DFT results

[r2SCAN] GeSi5 (space group I-4m2): unit cell volume (12 atoms) = 245.9 Å³
[HSE06] Ti4ZnC2S (space group #187): volume of the unit cell = 104.2 Å³, number of formula units Z = 1
[PBEsol] In2SnSe (space group I-42d): unit cell volume (16 atoms) = 516.4 Å³
[rSCAN] VGa2 (space group #181): unit-cell volume = 133.7 Å³, number of formula units Z = 3
[PBE] chalcopyrite silver aluminum telluride: volume of the conventional unit cell = 502.8 Å³, number of formula units Z = 4
[PET-OMat-S (machine-learned potential)] Ca3Hg3As2P (space group #174): unit cell volume = 217.0 Å³, number of formula units Z = 1, volume per atom = 24.11 Å³
[PBE] Al5P4Sb (space group #44): unit cell volume (20 atoms) = 449.0 Å³
[PBE] Zr6Ir7Ni8Al8 (space group #225): unit cell volume = 1763 Å³, number of atoms in the cell = 116, volume per atom = 15.20 Å³
[SevenNet-0+D3(BJ) (machine-learned potential)] MoSSe (space group #187): volume of the unit cell = 111.6 Å³, number of formula units Z = 2, volume per atom = 18.59 Å³
[rSCAN] rock-salt barium oxide: cell volume = 169.6 Å³, number of atoms in the cell = 8, volume per atom = 21.20 Å³
[MACE-MPA-0 (machine-learned potential)] lithium zinc germanate (space group #31): conventional cell volume = 181.5 Å³, number of atoms in the cell = 16
[LDA] YGaF6 (space group #225): cell volume V = 519.5 Å³, number of formula units Z = 4, volume per atom = 16.23 Å³
[WC] TiFePd2 (space group #139) (remark: doubtful): unit cell volume = 111.7 Å³, number of formula units Z = 2
[HSEsol] La2Rh4ZnIn5 (space group #65): cell volume = 488.4 Å³, number of atoms in the cell = 24, volume per atom = 20.35 Å³
[PET-OMat-S (machine-learned potential)] IrBiSb (space group #14): unit cell volume = 290.9 Å³, number of atoms in the cell = 12
[r2SCAN] TiW3 (space group #123): cell volume V = 63.33 Å³, number of formula units Z = 1
[MEAM (force field)] C15 TiCo2: unit-cell volume (Z = 8) = 291.9 Å³, volume per atom = 12.16 Å³
[r2SCAN+D3(BJ)-ATM] InGa2AlAs4 (space group #38): unit cell volume = 382.3 Å³, number of formula units Z = 2
[r2SCAN] Ti2Co2IrPtZn2 (space group #115): conventional cell volume = 108.1 Å³, number of formula units Z = 1
[PBEsol] Co4GeSi3 (space group #146): cell volume (hexagonal axes) = 263.3 Å³, number of formula units Z = 3, volume per atom = 10.97 Å³
[PET-OMat-S (machine-learned potential)] CdIn2SnAsP3 (space group #8): conventional cell volume (Z = 2) = 433.8 Å³
[AM05] cesium hydride (space group #194): volume of the conventional unit cell (4 atoms) = 127.3 Å³
[HSE06] SrCuSi2 (space group #63): unit cell volume = 307.0 Å³, number of atoms in the cell = 16
[HSE06] Tl3NbO4 (space group #44): cell volume (Z = 2) = 361.3 Å³
[r2SCAN] Nb3N (space group #62): cell volume V (16 atoms) = 242.0 Å³
[r2SCAN] La2PdIrO6 (space group #12): cell volume = 269.8 Å³, number of formula units Z = 2
[PBEsol] HfTiTa2O8 (space group #139): unit cell volume = 241.4 Å³, number of formula units Z = 2
[SCAN+rVV10] Ba2Ca2BiTe2Br (space group #139): volume of the conventional unit cell = 609.5 Å³, number of atoms in the cell = 16
[PBE] K2Ni5Sn3 (space group #139): unit cell volume (20 atoms) = 421.2 Å³
[r2SCAN+rVV10] Ba2YAlSe5 (space group P21/m): unit-cell volume = 537.5 Å³, number of formula units Z = 2
[r2SCAN] La3NiGa3Sn2 (space group #189): volume of the conventional unit cell (Z = 1) = 221.2 Å³
[HSE06] KCN5O2 (space group #9): unit cell volume (36 atoms) = 528.8 Å³